DFT results

Within DFT (LDA), orthorhombic ScInN<sub>2</sub> (space group Pmmn) is found to have a volume of the conventional unit cell of 92.22 Å³ and a number of formula units Z of 2.

rhombohedral ordered Mg<sub>0.75</sub>Zn<sub>0.25</sub>Ge<sub>2</sub> (space group R-3m) was studied in hybrid DFT (HSE06), where its volume of the conventional unit cell (hexagonal axes) equals 746.6 Å³ and its number of atoms in the cell equals 36.